First-principles data

Calculations on CoC6N6H3 (P-31m) with r2SCAN shifted to the HSE06 gap yield a lowest photon energy with direct absorption coefficient α_dir ≥ 1 μm⁻¹ of 6.87 eV, a calculated excess of the optical onset over the energy gap of 0.12 eV, a lowest photon energy with direct absorption coefficient α_dir ≥ 10 μm⁻¹ of 7.69 eV, a direct-transition absorption coefficient α(589 nm) of 0.00 per μm and an ideal solar cell efficiency for a 0.5 μm thick absorber with direct absorption only of 0.0 %.